{"formula": "NaIrSSe", "sg": "R3m", "xc": "GGA-PBEsol", "me* [m₀]": 0.31}
{"formula": "beta-Sr2SiO4", "xc": "a learned potential, Reuss's bound at 300 K, on a structure that the potential relaxed and DFT didn't", "Reuss bulk modulus at room temperature from a machine-learning interatomic potential [GPa]": 90.4}
{"formula": "Be2TeSe", "sg": "P-4m2", "case": "electrons", "xc": "r2SCAN + SOC", "S at carrier concentration 1e+18 cm⁻³ and T = 900 K [μV K⁻¹]": -546, "S at carrier concentration 1e+19 cm⁻³ and T = 900 K [μV K⁻¹]": -352, "S at carrier concentration 1e+20 cm⁻³ and T = 900 K [μV K⁻¹]": -185}
{"formula": "K2Sn2Ge2O7", "sg": "P-3m1", "xc": "HSE", "calculated Eg [eV]": 3.31}
{"formula": "MgZrSe3", "sg": "P2_1/m", "xc": "r2SCAN+rVV10", "energy spacing of the two uppermost valence bands [eV]": 0.06}
{"formula": "amorphous LaAlHfOx (La:Al:Hf = 59:31:10)", "xc": "r2SCAN+rVV10", "remark": "a learned potential made the glass", "average Born effective charge of Al [e]": 2.66, "average Born effective charge of Hf [e]": 4.56, "average Born effective charge of La [e]": 4.03, "average Born effective charge of O [e]": -2.36}
{"formula": "V2Ru5Rh", "sg": "I4/mmm", "xc": "r²SCAN", "λ_dip (reflectance) [nm]": 650, "dip reflectance [%]": 68}
{"formula": "FeRuRh2", "sg": "I4/mmm", "xc": "r²SCAN", "maximum ρλ over the transport axes [×10⁻¹⁶ Ω m²]": 11.6}
{"formula": "C22H17P", "sg": "P2_1", "xc": "r2SCAN+rVV10", "energy spacing of the two uppermost valence bands [eV]": 0.00}
{"formula": "PdAgZn2", "sg": "Fm-3m", "xc": "r²SCAN", "remark": "metallic, and in good metals electrons carry most of the heat", "electronic thermal conductivity from the Wiedemann–Franz law at room temperature [W m-1 K-1]": 120, "bulk-to-shear modulus ratio": 4.34, "longitudinal elastic wave velocity (vl) [km s⁻¹]": 4.24, "speed of sound (transverse waves) [km s⁻¹]": 1.78, "average sound velocity [km s⁻¹]": 2.01, "characteristic Debye temperature Θ [K]": 245, "theoretical minimum κL [W m-1 K-1]": 0.72}
{"formula": "ErCuSb2", "sg": "P4/nmm", "xc": "r²SCAN", "maximum ρλ over the transport axes [×10⁻¹⁶ Ω m²]": 52.5}
{"formula": "InAlN (In fraction 0.125)/AlGaN (Al fraction 0.5625) heterojunction on a (0001) GaN substrate", "xc": "HSE06 + SOC", "barrier height for electrons going from In0.125Al0.875N to Al0.5625Ga0.4375N [eV]": 0.006, "calculated energy gap of In0.125Al0.875N [eV]": 4.338, "calculated energy gap of Al0.5625Ga0.4375N [eV]": 4.217}
{"formula": "BaNiZn2Ga", "sg": "P4/mmm", "xc": "r²SCAN", "μ_0M_s [T]": 0.057, "Fermi-level spin polarization [%]": -11}
{"formula": "MgGa2Se2S2", "sg": "R-3m", "case": "T/K = 600", "xc": "r2SCAN+rVV10", "lattice thermal conductivity along the a axis within a single 100 nm grain [W m-1 K-1]": 6.0, "b-axis lattice thermal conductivity of a single 100 nm grain [W m-1 K-1]": 6.0, "c-axis lattice thermal conductivity of a single 100 nm grain [W m-1 K-1]": 0.59}
{"formula": "Ni2Ge3O8", "sg": "C2/m", "case": "(110) surface, 4.9 Å film", "xc": "HSE", "highest spin magnetic moment among all atomic sites [μB]": 1.706}
{"formula": "Sr2PbZrO6", "sg": "P2_1/c", "xc": "r2SCAN shifted to the HSE06 gap", "E_onset (direct absorption, α = 1/μm) [eV]": 4.20, "calculated optical absorption onset relative to Eg [eV]": 0.42, "E_onset (direct absorption, α = 10/μm) [eV]": 4.51, "direct optical absorption coefficient α at λ = 589 nm [per μm]": 0.00, "ideal solar cell efficiency η (thickness L = 0.5 μm, direct absorption) [%]": 0.0}